Crystal  Symmetry  System  Theory  Remark  Result
Al2Ga2AsPSb2  Pm  neutral Sb vacancy (site 2 of 2), 32-atom cell, from the pure elements  DFT-PBE  -  defect formation energy 2.0 eV
Al₃As₇Ga₄  #8  gallium-site lead (site 3 of 4), 1 in 12  DFT-PBEsol  doubtful  net magnetic moment of the simulation cell (spin only) 0.367 μB; maximum spin magnetic moment on a single atom 0.040 μB
NiZnSb  F-43m  -  r2SCAN, for the best-conducting or the mean polarisation  above a zero of ε1 at 1.66 eV that is too damped to count  lowest plasmon energy for the electric field along the most conductive direction or averaged over directions 15.92 eV
FeRe₃Sc₂  #194  -  DFT (r2SCAN)  -  ΔEf -0.3 eV atom⁻¹